## BrHMnO (C2/m)
r2SCAN+U+rVV10 results
in-plane conduction-band effective mass: 0.34 m_e
conduction-band density-of-states effective mass: 0.33 m_e
conduction-band effective DOS at room temperature: 4.7e+18 cm⁻³
splitting between the lowest CB and the next like-spin CB: 0.93 eV
m$_h$*: 6.6 m_e
effective hole mass in the layer plane: 6.8 m_e

## Ga$_7$N$_8$Sc (Cm), Si substitutional on Ga (SiGa), 4b site (0.25, 0.25, 0.5), under growth conditions most favorable to the defect
r2SCAN with HSE06 band edges results
formation energy (E$_F$ = E$_g$/2): -0.75 eV